r2SCAN+rVV10 gives monoclinic AgSbTe (space group #12) a partial DOS of Ag 4d states at E_F per eV and Ag atom of 0.070, a partial DOS of Sb 5s states at E_F per eV and Sb atom of 0.027, a partial DOS of Sb 5p states at E_F per eV and Sb atom of 0.17, a partial DOS of Te 5s states at E_F per eV and Te atom of 0.007 and a partial DOS of Te 5p states at E_F per eV and Te atom of 0.33.